Computed values

With DFT-r2SCAN, we obtain for Au3Ca2Ba (Cmmm, No. 65) an E above hull of 67 meV atom⁻¹, a cohesion energy of 3.51 eV per atom, an electronic DOS g(EF) of 0.62 per eV per atom, a bare Sommerfeld coefficient of 8.76 mJ/(mol K²), a volumetric mass density of 8.56 g/cm^3 and a DFT+SOC formation energy of -0.762 eV per atom.